Computed values

- InO₆TaTi (#102): DFT-r2SCAN (remark: with a line 97% as strong at 185 cm⁻¹) frequency of the most intense infrared-active mode 268 cm-1